DFT results

* InPt₂Ge [Pbcm, no. 57]: r2SCAN meta-GGA unscreened plasma energy of free electrons 5.63 eV, least unscreened plasma energy over polarisations 4.92 eV, lowest plasmon 13.53 eV, plasmonic quality −ε1/ε2 at 633 nm 0.55, sunlight absorbed by an opaque piece 35 %
* Sn₄NiMg [I4/mcm, no. 140]: r2SCAN meta-GGA unscreened plasma energy of free electrons 5.31 eV, least unscreened plasma energy over polarisations 4.67 eV, lowest plasmon 14.01 eV, plasmonic quality −ε1/ε2 at 633 nm 0.20, sunlight absorbed by an opaque piece 30 %, daylight through a 10 nm film 11 %
* Rh₃Y₂Ca₂ [R3̄m, no. 166]: r2SCAN meta-GGA unscreened plasma energy of free electrons 3.17 eV, least unscreened plasma energy over polarisations 2.81 eV, lowest plasmon 10.68 eV, plasmonic quality −ε1/ε2 at 633 nm 0.50, sunlight absorbed by an opaque piece 40 %, daylight through a 10 nm film 40 %
* RuNiCr₂ [I4/mmm, no. 139]: r2SCAN meta-GGA unscreened plasma energy of free electrons 4.50 eV, least unscreened plasma energy over polarisations 3.72 eV, lowest plasmon 11.24 eV, sunlight absorbed by an opaque piece 33 %, daylight through a 10 nm film 14 %, width of hyperbolic range 0.00 eV
* Rh₂Ti₃Zr [P4mm, no. 99]: r2SCAN meta-GGA unscreened plasma energy of free electrons 3.55 eV, least unscreened plasma energy over polarisations 2.61 eV, lowest plasmon 9.73 eV, sunlight absorbed by an opaque piece 39 %, daylight through a 10 nm film 14 %, width of hyperbolic range 0.00 eV
* GaPtPdBa [R3m, no. 160]: r2SCAN meta-GGA unscreened plasma energy of free electrons 4.49 eV, least unscreened plasma energy over polarisations 2.22 eV, lowest plasmon 10.03 eV, plasmonic quality −ε1/ε2 at 633 nm 0.48, sunlight absorbed by an opaque piece 41 %, daylight through a 10 nm film 42 %
* Pt₆PdSb₂ [Immm, no. 71]: r2SCAN meta-GGA unscreened plasma energy of free electrons 4.53 eV, least unscreened plasma energy over polarisations 3.13 eV, lowest plasmon 13.37 eV, plasmonic quality −ε1/ε2 at 633 nm 0.28, sunlight absorbed by an opaque piece 38 %, daylight through a 10 nm film 26 %
* Ba₄Ge₅Si₂ [P2/m, no. 10]: r2SCAN meta-GGA unscreened plasma energy of free electrons 2.43 eV, least unscreened plasma energy over polarisations 2.19 eV, lowest plasmon 11.30 eV, sunlight absorbed by an opaque piece 52 %, daylight through a 10 nm film 32 %, width of hyperbolic range 0.00 eV
* AlCuNiHf [F4̄3m, no. 216]: r2SCAN meta-GGA unscreened plasma energy of free electrons 3.89 eV, lowest plasmon 16.56 eV, interband onset 0.44 eV, plasmonic quality −ε1/ε2 at 633 nm 0.03, sunlight absorbed by an opaque piece 48 %, daylight through a 10 nm film 37 %
* ZnZr₄P [P4/mcc, no. 124]: r2SCAN meta-GGA unscreened plasma energy of free electrons 3.14 eV, least unscreened plasma energy over polarisations 2.90 eV, lowest plasmon 17.29 eV, plasmonic quality −ε1/ε2 at 633 nm 0.14, sunlight absorbed by an opaque piece 40 %, daylight through a 10 nm film 24 %
* Ga₂IrSc [Cmcm, no. 63]: r2SCAN meta-GGA unscreened plasma energy of free electrons 4.85 eV, least unscreened plasma energy over polarisations 4.44 eV, lowest plasmon 16.29 eV, plasmonic quality −ε1/ε2 at 633 nm 0.26, sunlight absorbed by an opaque piece 42 %, daylight through a 10 nm film 32 %
* BiBa₂Sb₂ [P4/mbm, no. 127]: r2SCAN+rVV10 unscreened plasma energy of free electrons 2.98 eV, least unscreened plasma energy over polarisations 2.34 eV, lowest plasmon 10.46 eV, sunlight absorbed by an opaque piece 53 %, daylight through a 10 nm film 33 %, width of hyperbolic range 0.00 eV